Simulation summary

a learned potential, quasi-harmonic to first order, on a structure that the potential relaxed and DFT didn't run on cubic Ta3HfC4 in Pm-3m finished: orientationally averaged coefficient of linear thermal expansion α at 300 K from a machine-learned interatomic potential = 5.5 ×10⁻⁶ K⁻¹, average linear CTE (300–1000 K, MLIP) = 6.5 ×10⁻⁶ K⁻¹, thermodynamic Grüneisen parameter at 300 K computed with a machine-learned interatomic potential = 1.91, thermal pressure coefficient at 300 K from a machine-learning potential = 5.13 MPa/K, lattice thermal expansion coefficient (1/a)(da/dT) at 300 K with an ML potential = 5.5 ×10⁻⁶ K⁻¹, linear thermal expansivity parallel to b at T = 300 K (machine-learned force field) = 5.5 ×10⁻⁶ K⁻¹